We ran r²SCAN on GaRuY2 (P4/mmm) and found that its states at the Fermi level per eV per atom of its element (Y 4d) is 0.45, its states at the Fermi level per eV per atom of its element (Ru 4d) is 0.33, its states at the Fermi level per eV per atom of its element (Ga 4s) is 0.020 and its states at the Fermi level per eV per atom of its element (Ga 4p) is 0.40.

We ran r²SCAN on Al5Mg2Y (I4/mmm) and found that its states at the Fermi level per eV per atom of its element (Y 4d) is 0.49 and its states at the Fermi level per eV per atom of its element (Al 3p) is 0.32.

When W2PdPt3 (Pmm2) is calculated with r²SCAN, the states at the Fermi level per eV per atom of its element (W 5d) is 0.85, the states at the Fermi level per eV per atom of its element (Pd 4d) is 0.27 and the states at the Fermi level per eV per atom of its element (Pt 5d) is 0.31.

We ran r²SCAN+rVV10 on Bi4Ca (C2/c) and found that its states at the Fermi level per eV per atom of its element (Ca 3d) is 0.19, its states at the Fermi level per eV per atom of its element (Bi 6s) is 0.033 and its states at the Fermi level per eV per atom of its element (Bi 6p) is 0.38.

When AlZn7 (P-6m2) is calculated with r²SCAN, the states at the Fermi level per eV per atom of its element (Zn 3d) is 0.007 and the states at the Fermi level per eV per atom of its element (Al 3p) is 0.23.

When CrZrP (P4/nmm) is calculated with r²SCAN, the states at the Fermi level per eV per atom of its element (Zr 4d) is 0.63, the states at the Fermi level per eV per atom of its element (Cr 3d) is 0.57 and the states at the Fermi level per eV per atom of its element (P 3p) is 0.097.

We ran r²SCAN on SnGa3Zn2 (Cmcm) and found that its states at the Fermi level per eV per atom of its element (Zn 3d) is 0.013, its states at the Fermi level per eV per atom of its element (Ga 4s) is 0.11, its states at the Fermi level per eV per atom of its element (Ga 4p) is 0.28, its states at the Fermi level per eV per atom of its element (Sn 5s) is 0.081 and its states at the Fermi level per eV per atom of its element (Sn 5p) is 0.44.

We ran r²SCAN on CaLaY4 (C2/m) and found that its states at the Fermi level per eV per atom of its element (Ca 3d) is 0.44, its states at the Fermi level per eV per atom of its element (La 5d) is 0.98, its states at the Fermi level per eV per atom of its element (La 4f) is 0.089 and its states at the Fermi level per eV per atom of its element (Y 4d) is 0.86.

When SnVMg14 (Amm2) is calculated with r²SCAN, the states at the Fermi level per eV per atom of its element (V 3d) is 0.68, the states at the Fermi level per eV per atom of its element (Sn 5s) is 0.035 and the states at the Fermi level per eV per atom of its element (Sn 5p) is 0.32.

When Mg6AuGa (I4/mmm) is calculated with r²SCAN, the states at the Fermi level per eV per atom of its element (Au 5d) is 0.046, the states at the Fermi level per eV per atom of its element (Ga 4s) is 0.11 and the states at the Fermi level per eV per atom of its element (Ga 4p) is 0.44.

When RhRuLaAs2 (I-4m2) is calculated with r²SCAN, the states at the Fermi level per eV per atom of its element (La 5d) is 0.63, the states at the Fermi level per eV per atom of its element (La 4f) is 0.11, the states at the Fermi level per eV per atom of its element (Ru 4d) is 0.47, the states at the Fermi level per eV per atom of its element (Rh 4d) is 0.29, the states at the Fermi level per eV per atom of its element (As 4s) is 0.031 and the states at the Fermi level per eV per atom of its element (As 4p) is 0.20.

When Sc4LaS6 (Cmcm) is calculated with r²SCAN, the states at the Fermi level per eV per atom of its element (La 5d) is 0.16, the states at the Fermi level per eV per atom of its element (La 4f) is 0.094, the states at the Fermi level per eV per atom of its element (Sc 3d) is 0.79 and the states at the Fermi level per eV per atom of its element (S 3p) is 0.049.

We ran r²SCAN on PdAuIn2 (P-3m1) and found that its states at the Fermi level per eV per atom of its element (Pd 4d) is 0.16, its states at the Fermi level per eV per atom of its element (Au 5d) is 0.066, its states at the Fermi level per eV per atom of its element (In 5s) is 0.090 and its states at the Fermi level per eV per atom of its element (In 5p) is 0.51.

When NiFeNb (Imma) is calculated with r²SCAN, the states at the Fermi level per eV per atom of its element (Nb 4d) is 1.57, the states at the Fermi level per eV per atom of its element (Fe 3d) is 0.84 and the states at the Fermi level per eV per atom of its element (Ni 3d) is 1.07.

We ran r²SCAN on IrMn3Nb2 (P6_3/mmc) and found that its states at the Fermi level per eV per atom of its element (Nb 4d) is 0.90, its states at the Fermi level per eV per atom of its element (Mn 3d) is 0.41 and its states at the Fermi level per eV per atom of its element (Ir 5d) is 0.33.

We ran r²SCAN+U on Ca2MnIrO6 (C2/m) and found that its states at the Fermi level per eV per atom of its element (Ca 3d) is 0.017, its states at the Fermi level per eV per atom of its element (Mn 3d) is 0.044, its states at the Fermi level per eV per atom of its element (Ir 5d) is 0.70 and its states at the Fermi level per eV per atom of its element (O 2p) is 0.081.

We ran r²SCAN on NiAs-type titanium monoantimonide (P6_3/mmc) and found that its states at the Fermi level per eV per atom of its element (Ti 3d) is 1.45, its states at the Fermi level per eV per atom of its element (Sb 5s) is 0.001 and its states at the Fermi level per eV per atom of its element (Sb 5p) is 0.036.

We ran r²SCAN on AgHf2 (I4/mmm) and found that its states at the Fermi level per eV per atom of its element (Hf 5d) is 0.31 and its states at the Fermi level per eV per atom of its element (Ag 4d) is 0.029.

We ran r²SCAN on CaCo5Ge3 (Cmcm) and found that its states at the Fermi level per eV per atom of its element (Ca 3d) is 0.25, its states at the Fermi level per eV per atom of its element (Co 3d) is 0.59, its states at the Fermi level per eV per atom of its element (Ge 4s) is 0.028 and its states at the Fermi level per eV per atom of its element (Ge 4p) is 0.28.

When Pu2YF8 (C2/m) is calculated with r²SCAN+U, the states at the Fermi level per eV per atom of its element (Y 4d) is 0.017, the states at the Fermi level per eV per atom of its element (Pu 6d) is 0.033, the states at the Fermi level per eV per atom of its element (Pu 5f) is 3.38 and the states at the Fermi level per eV per atom of its element (F 2p) is 0.015.

When GdCo2SiC (Cmcm) is calculated with r²SCAN, the states at the Fermi level per eV per atom of its element (Gd 5d) is 0.18, the states at the Fermi level per eV per atom of its element (Gd 4f) is 0.018, the states at the Fermi level per eV per atom of its element (Co 3d) is 0.48, the states at the Fermi level per eV per atom of its element (Si 3p) is 0.12 and the states at the Fermi level per eV per atom of its element (C 2p) is 0.16.

When Zn3Pd2Ba3 (Cmcm) is calculated with r²SCAN, the states at the Fermi level per eV per atom of its element (Ba 5d) is 0.85, the states at the Fermi level per eV per atom of its element (Pd 4d) is 0.10 and the states at the Fermi level per eV per atom of its element (Zn 3d) is 0.006.

We ran r²SCAN on MgHfRuRh (F-43m) and found that its states at the Fermi level per eV per atom of its element (Hf 5d) is 0.59, its states at the Fermi level per eV per atom of its element (Ru 4d) is 0.62 and its states at the Fermi level per eV per atom of its element (Rh 4d) is 0.33.

We ran r²SCAN+U on UCe3O8 (R-3m) and found that its states at the Fermi level per eV per atom of its element (Ce 5d) is 0.015, its states at the Fermi level per eV per atom of its element (Ce 4f) is 1.66, its states at the Fermi level per eV per atom of its element (U 6d) is 0.008, its states at the Fermi level per eV per atom of its element (U 5f) is 0.097 and its states at the Fermi level per eV per atom of its element (O 2p) is 0.015.

We ran r²SCAN+rVV10 on Bi6IrRh (P-1) and found that its states at the Fermi level per eV per atom of its element (Rh 4d) is 0.57, its states at the Fermi level per eV per atom of its element (Ir 5d) is 0.50, its states at the Fermi level per eV per atom of its element (Bi 6s) is 0.042 and its states at the Fermi level per eV per atom of its element (Bi 6p) is 0.38.

We ran r²SCAN on Co6FeZr2 (C2/m) and found that its states at the Fermi level per eV per atom of its element (Zr 4d) is 0.61, its states at the Fermi level per eV per atom of its element (Fe 3d) is 0.41 and its states at the Fermi level per eV per atom of its element (Co 3d) is 0.80.

When Sn2In2Y (Cmcm) is calculated with r²SCAN, the states at the Fermi level per eV per atom of its element (Y 4d) is 0.56, the states at the Fermi level per eV per atom of its element (In 5s) is 0.17, the states at the Fermi level per eV per atom of its element (In 5p) is 0.28, the states at the Fermi level per eV per atom of its element (Sn 5s) is 0.055 and the states at the Fermi level per eV per atom of its element (Sn 5p) is 0.37.

When TiZr2 (Cmcm) is calculated with r²SCAN, the states at the Fermi level per eV per atom of its element (Zr 4d) is 0.54 and the states at the Fermi level per eV per atom of its element (Ti 3d) is 0.76.

We ran r²SCAN on FeLaAs2 (Pmma) and found that its states at the Fermi level per eV per atom of its element (La 5d) is 0.31, its states at the Fermi level per eV per atom of its element (La 4f) is 0.057, its states at the Fermi level per eV per atom of its element (Fe 3d) is 0.63, its states at the Fermi level per eV per atom of its element (As 4s) is 0.012 and its states at the Fermi level per eV per atom of its element (As 4p) is 0.13.

We ran r²SCAN on CeLa4N5 (I4) and found that its states at the Fermi level per eV per atom of its element (La 5d) is 0.38, its states at the Fermi level per eV per atom of its element (La 4f) is 0.030, its states at the Fermi level per eV per atom of its element (Ce 5d) is 0.16, its states at the Fermi level per eV per atom of its element (Ce 4f) is 1.23 and its states at the Fermi level per eV per atom of its element (N 2p) is 0.030.

When ZnPtMn (Imm2) is calculated with r²SCAN, the states at the Fermi level per eV per atom of its element (Mn 3d) is 0.33, the states at the Fermi level per eV per atom of its element (Pt 5d) is 0.17 and the states at the Fermi level per eV per atom of its element (Zn 3d) is 0.007.

We ran r²SCAN on AlZn2Ru (Immm) and found that its states at the Fermi level per eV per atom of its element (Ru 4d) is 0.31, its states at the Fermi level per eV per atom of its element (Zn 3d) is 0.005 and its states at the Fermi level per eV per atom of its element (Al 3p) is 0.13.